HgGa2TeSe3 in P1; r²SCAN+rVV10; band centre from the valence band top (filled shells, Te 5s): -10.64 eV; electrons per atom (filled shells, Te 5p): 4.3; band centre from the valence band top (filled shells, Te 5p): -2.10 eV; electrons per atom (filled shells, Se 4p): 4.6; band centre from the valence band top (filled shells, Se 4p): -2.52 eV
Ba2HfSeS3 in Immm; r²SCAN+rVV10; band centre from the valence band top (filled shells, S 3p): -1.67 eV